With PET-MAD-S 1.6 (machine-learned potential), we obtain for YF₃ (space group Pm3̄m) a conventional cell volume (4 atoms) of 82.15 Å³ and a volume per atom of 20.54 Å³. Calculations on argutite (GeO₂) with optB88-vdW yield a conventional cell volume of 59.74 Å³ and a number of formula units Z of 2. With SevenNet-0 (machine-learned potential), we obtain for ScAlN₂ (space group Imma) a conventional cell volume of 322.8 Å³, a number of formula units Z of 8 and a volume per atom of 10.09 Å³. With PBEsol, we obtain for NaSnHBr₂ (space group P4/mmm) a conventional cell volume (5 atoms) of 134.8 Å³ and a volume per atom of 26.96 Å³. With PBE+U, we obtain for Na₃Li₂FeO₄ (space group Pmn2₁) a conventional cell volume (Z = 2) of 244.4 Å³ and a volume per atom of 12.22 Å³. With EAM (force field), we obtain for Fe₄Pt₃Pd (space group Pmmm) a conventional cell volume of 103.3 Å³ and a number of formula units Z of 1. Calculations on HgZnSe₂ (space group Pna2₁) with r2SCAN+D4 yield a conventional cell volume of 409.1 Å³, a number of formula units Z of 4 and a volume per atom of 25.57 Å³. With SCAN, we obtain for Cu2O(SO4) (space group C2/m) a conventional cell volume of 377.3 Å³, a number of atoms in the cell of 32 and a volume per atom of 11.79 Å³. With PET-OMAD-S (machine-learned potential), we obtain for PdAgCuBi (space group P3m1) a conventional cell volume of 73.59 Å³, a number of atoms in the cell of 4 and a volume per atom of 18.40 Å³. Calculations on Cs₂MgSiO₄ (space group Cmc2₁) with r²SCAN yield a conventional cell volume (Z = 4) of 601.0 Å³. With PET-OMat-S (machine-learned potential), we obtain for diamond-cubic Ge a conventional cell volume (8 atoms) of 191.9 Å³. With r²SCAN, we obtain for La4Zn2O (space group I4/mmm) a conventional cell volume (Z = 2) of 377.4 Å³. Calculations on TiWGe₂Si₂ (space group F222) with PBEsol yield a conventional cell volume (Z = 4) of 344.8 Å³. Calculations on TaVIr₁₀ (space group Imm2) with PET-OMat-S (machine-learned potential) yield a conventional cell volume of 351.1 Å³ and a number of formula units Z of 2. With r²SCAN, we obtain for CoMnGaCrN4 (space group P4/nmm) a conventional cell volume of 141.0 Å³, a number of atoms in the cell of 16 and a volume per atom of 8.810 Å³. Calculations on Pd₉AlIn₂ (space group Immm) with r²SCAN yield a conventional cell volume of 372.4 Å³ and a number of formula units Z of 2.